[r2SCAN] Ni12Al4C (P4/mmm, no. 123): Ni–C nearest-neighbor distance = 1.82 Å, Ni–Al nearest-neighbor distance = 2.45 Å, nearest-neighbour Ni–Ni distance = 2.47 Å
[r2SCAN] SrGa2 (P6/mmm, no. 191): nearest-neighbour Ga–Ga distance = 2.49 Å, Sr–Ga nearest-neighbor distance = 3.45 Å
[r2SCAN] Sr2BiPtO6 (C2/m, no. 12): Pt–O nearest-neighbor distance = 1.94 Å, Bi–O nearest-neighbor distance = 2.05 Å, Sr–O nearest-neighbor distance = 2.44 Å
[r2SCAN] La2Zn (Cmcm): La–Zn nearest-neighbor distance = 3.18 Å
[r²SCAN+rVV10] CuC2N3 (Cmcm): C–N nearest-neighbor distance = 1.17 Å, Cu–N nearest-neighbor distance = 1.79 Å
[r²SCAN+U] CrReO4 (C2/m, no. 12): Re–O nearest-neighbor distance = 1.91 Å, Cr–O nearest-neighbor distance = 1.94 Å
[r2SCAN] KBi2CuS4 (Cmc21): Cu–S nearest-neighbor distance = 2.30 Å, Bi–S nearest-neighbor distance = 2.65 Å, K–S nearest-neighbor distance = 3.23 Å
[r2SCAN] Mg4Pd2InAl (P-6m2, no. 187): Pd–Al nearest-neighbor distance = 2.61 Å, Pd–In nearest-neighbor distance = 2.61 Å, Mg–Pd nearest-neighbor distance = 2.79 Å
[r2SCAN] TaMn2Ni9 (P4/mmm, no. 123): Mn–Ni nearest-neighbor distance = 2.49 Å, nearest-neighbour Ni–Ni distance = 2.51 Å, Ta–Ni nearest-neighbor distance = 2.54 Å
[r2SCAN] CrCo3P4 (Pm, no. 6): Cr–P nearest-neighbor distance = 2.20 Å, Co–P nearest-neighbor distance = 2.21 Å
[r²SCAN+U] Na4AgCu3F12 (Im-3, no. 204): Cu–F nearest-neighbor distance = 1.85 Å, Na–F nearest-neighbor distance = 2.21 Å, Ag–F nearest-neighbor distance = 2.92 Å
[r2SCAN] TaFe4Ru (F-43m, no. 216): nearest-neighbour Fe–Fe distance = 2.40 Å, Fe–Ru nearest-neighbor distance = 2.81 Å, Ta–Fe nearest-neighbor distance = 2.82 Å
[r²SCAN+rVV10] SrSb3Te6 (P2_1/m, no. 11): Sb–Te nearest-neighbor distance = 2.84 Å, Sr–Te nearest-neighbor distance = 3.33 Å
[r2SCAN] TbCu2In (Fm-3m, no. 225): Cu–In nearest-neighbor distance = 2.85 Å, Tb–Cu nearest-neighbor distance = 2.85 Å
[r2SCAN] TbYO2(O2) (Cm): nearest-neighbour O–O distance = 1.48 Å, Tb–O nearest-neighbor distance = 2.25 Å, Y–O nearest-neighbor distance = 2.25 Å
[r2SCAN] KSr3BiO6 (R-3c, no. 167): Bi–O nearest-neighbor distance = 2.13 Å, Sr–O nearest-neighbor distance = 2.60 Å, K–O nearest-neighbor distance = 2.62 Å
[r2SCAN] YZn17Al (R3m, no. 160): nearest-neighbour Zn–Zn distance = 2.51 Å, Zn–Al nearest-neighbor distance = 2.73 Å, Y–Zn nearest-neighbor distance = 3.09 Å
[r²SCAN+rVV10] Y5RuSb2 (Pnma, no. 62): Y–Ru nearest-neighbor distance = 2.75 Å, Y–Sb nearest-neighbor distance = 3.12 Å
[r2SCAN] phenakite-type Li2SeO4: Se–O nearest-neighbor distance = 1.64 Å, Li–O nearest-neighbor distance = 1.93 Å
[r2SCAN] Nb2Fe3Sn (P63/mmc): nearest-neighbour Fe–Fe distance = 2.35 Å, Fe–Sn nearest-neighbor distance = 2.61 Å, Nb–Sn nearest-neighbor distance = 2.93 Å
[r2SCAN] Ag3PO4 (R3c, no. 161): P–O nearest-neighbor distance = 1.54 Å, Ag–O nearest-neighbor distance = 2.24 Å
[r²SCAN+U] BaSrNiWO6 (F-43m, no. 216): W–O nearest-neighbor distance = 1.92 Å, Ni–O nearest-neighbor distance = 2.08 Å, Ba–O nearest-neighbor distance = 2.83 Å, Sr–O nearest-neighbor distance = 2.83 Å
[r²SCAN+rVV10] Na2Cu2TiTe4 (C2/m): Cu–Te nearest-neighbor distance = 2.60 Å, Ti–Te nearest-neighbor distance = 2.81 Å, Na–Te nearest-neighbor distance = 3.15 Å
[r2SCAN] Hf6IrN (P-1, no. 2): Hf–N nearest-neighbor distance = 2.16 Å, Hf–Ir nearest-neighbor distance = 2.62 Å
[r2SCAN] IrSbTe (P2_13, no. 198): Ir–Sb nearest-neighbor distance = 2.66 Å, Ir–Te nearest-neighbor distance = 2.69 Å
[r2SCAN] KEuSiS4 (P2_1, no. 4): Si–S nearest-neighbor distance = 2.10 Å, Eu–S nearest-neighbor distance = 2.84 Å, K–S nearest-neighbor distance = 3.28 Å
[r2SCAN] Hf4ON (I4_1md, no. 109): Hf–N nearest-neighbor distance = 2.20 Å, Hf–O nearest-neighbor distance = 2.20 Å
[r2SCAN] VMo2Al (P42/mmc): nearest-neighbour V–V distance = 2.42 Å, nearest-neighbour Mo–Mo distance = 2.44 Å, Mo–Al nearest-neighbor distance = 2.71 Å
[r2SCAN] ScIrGe2 (Immm, no. 71): nearest-neighbour Ge–Ge distance = 2.41 Å, Ir–Ge nearest-neighbor distance = 2.42 Å, Sc–Ge nearest-neighbor distance = 2.83 Å, Sc–Ir nearest-neighbor distance = 3.07 Å
[r2SCAN] TaPt12Sn3 (P4/mmm, no. 123): nearest-neighbour Pt–Pt distance = 2.76 Å, Ta–Pt nearest-neighbor distance = 2.76 Å, Pt–Sn nearest-neighbor distance = 2.80 Å
[r2SCAN] Y4MgCu5 (P4/mmm, no. 123): Mg–Cu nearest-neighbor distance = 2.80 Å, Y–Cu nearest-neighbor distance = 2.98 Å
[r2SCAN] Hf4NiSi (I422): Ni–Si nearest-neighbor distance = 2.66 Å, Hf–Ni nearest-neighbor distance = 2.75 Å